Calculated properties

1. iridium monoboride (Cmcm): r2SCAN E_f -0.26 eV per atom
2. CrCu5 (Cmmm): r2SCAN+rVV10 (remark: doubtful: it includes the strain energy of another functional's geometry) E_f 0.11 eV per atom
3. Mg2PbS3 (P-3m1): r2SCAN+D3(BJ) E_f -1.36 eV per atom
4. PtV2Si2 (P4/mbm): HSE06 (remark: doubtful: it includes the strain energy of another functional's geometry) E_f -0.63 eV per atom